DFT results

Task: estimate the DFT-PBEsol result for Pb₂ZnSnS₄ in R3̄m, #166.
Answer: unit cell volume (hexagonal axes, 24 atoms) 540.1 Å³

Q: What does DFT (LDA) give for Ag₂Pt in P3̄m1, #164?
A: The unit cell volume is 46.24 Å³, the number of formula units Z is 1 and the volume per atom is 15.41 Å³.

Task: estimate the HSEsol result for Mg₈Cd₈Zn₁₆GeTe₃₁ in Cm, #8.
Answer: unit cell volume 3882 Å³ and number of formula units Z 2

Task: estimate the DFT-PBEsol result for Mn3NiAs in P4/mmm (remark: not the ground state).
Answer: unit cell volume (5 atoms) 83.87 Å³

Q: What does DFT-r2SCAN give for Pt₃Bi₂Te₂ in C2/m, #12?
A: The unit cell volume is 340.1 Å³, the number of atoms in the cell is 14 and the volume per atom is 24.29 Å³.

Task: estimate the r2SCAN+rVV10 result for Na₃Tl₃AgCl₈ in C2/m, #12.
Answer: unit cell volume (Z = 2) 819.9 Å³

Task: estimate the DFT-PBEsol result for NbCr₄C₅ in R3̄m, #166.
Answer: unit cell volume (hexagonal axes) 266.3 Å³ and number of formula units Z 3

Task: estimate the PET-OMAD-S (machine-learned potential) result for MgGeSbAs in I2₁2₁2₁, #24.
Answer: unit cell volume (16 atoms) 442.8 Å³

Task: estimate the DFT-PBEsol result for TaAl in P4/mmm, #123.
Answer: unit cell volume 32.73 Å³ and number of formula units Z 1

Task: estimate the DFT-PBEsol result for In₃NPAs in Cm, #8.
Answer: unit cell volume (12 atoms) 268.4 Å³ and volume per atom 22.37 Å³

Q: What does SevenNet-0 (machine-learned potential) give for HfTa2V4N7 in C2/m?
A: The unit cell volume (Z = 2) is 280.5 Å³.

Task: estimate the DFT (LDA) result for NaAg₂Cl₃ in Immm, #71.
Answer: unit cell volume (Z = 2) 251.1 Å³

Q: What does DFT-r2SCAN give for GdPaO₄ in Pmmn, #59?
A: The unit cell volume is 158.8 Å³ and the number of atoms in the cell is 12.

Q: What does B3LYP give for D024 HfPd₃?
A: The unit cell volume is 264.0 Å³, the number of formula units Z is 4 and the volume per atom is 16.50 Å³.

Q: What does r2SCAN+rVV10 give for α-Hg2MoO4 in C2/c?
A: The unit cell volume (28 atoms) is 450.4 Å³ and the volume per atom is 16.08 Å³.

Task: estimate the optB88-vdW result for BiMnS₃ in C2/m, #12.
Answer: unit cell volume 445.9 Å³, number of atoms in the cell 20 and volume per atom 22.29 Å³

Task: estimate the PET-MAD-S 1.6 (machine-learned potential) result for PdNiGe₂ in Pmc2₁, #26.
Answer: unit cell volume (Z = 2) 117.8 Å³ and volume per atom 14.72 Å³

Task: estimate the r2SCAN+rVV10 result for K₃SiS₃ in C2/m, #12.
Answer: unit cell volume (Z = 4) 751.2 Å³ and volume per atom 26.83 Å³

Q: What does DFT-r2SCAN give for Ti2NbTl in Cmcm?
A: The unit cell volume (16 atoms) is 292.2 Å³ and the volume per atom is 18.26 Å³.

Task: estimate the DFT-r2SCAN result for Ti₃B₂O in Immm, #71.
Answer: unit cell volume 129.0 Å³ and number of atoms in the cell 12

Q: What does r2SCAN+U give for Ca₃LaFe₄O₁₂ in Pm, #6?
A: The unit cell volume is 222.4 Å³, the number of formula units Z is 1 and the volume per atom is 11.12 Å³.

Q: What does N12 give for AgPbSeF in P4/nmm, #129?
A: The unit cell volume (8 atoms) is 157.6 Å³.

Q: What does DFT-PBEsol give for RuO2 in P42/mnm?
A: The unit cell volume is 61.67 Å³ and the number of atoms in the cell is 6.

Task: estimate the DFT-r2SCAN result for Ba₂Cu₃P in Pmm2, #25.
Answer: unit cell volume (6 atoms) 143.9 Å³

Q: What does DFT-r2SCAN give for Zr₂CuSb₃ in P4̄m2, #115?
A: The unit cell volume (6 atoms) is 133.1 Å³.

Q: What does DFT-PBEsol give for Cs₂Al₂Se₃S in Pm, #6?
A: The unit cell volume is 288.7 Å³ and the number of formula units Z is 1.

Q: What does DFT-r2SCAN give for W?
A: The unit cell volume (2 atoms) is 31.45 Å³.

Q: What does r2SCAN+rVV10 give for HoTe in Pm3̄m, #221?
A: The unit cell volume is 52.34 Å³ and the number of formula units Z is 1.

Q: What does rigid-ion Morse (force field) give for SnTi2O6 in C222?
A: The unit cell volume (18 atoms) is 372.7 Å³.

Task: estimate the DFT-r2SCAN result for LaAl₁₂O₁₉ in P6₃mc, #186.
Answer: unit cell volume 598.4 Å³ and number of formula units Z 2

Q: What does r2SCAN+rVV10 give for Co₄GaSn₃ in Pmmm, #47?
A: The unit cell volume is 113.8 Å³, the number of formula units Z is 1 and the volume per atom is 14.23 Å³.

Q: What does DFT-PBEsol give for Nb₃Co in Pm3̄n, #223?
A: The unit cell volume (Z = 2) is 126.4 Å³.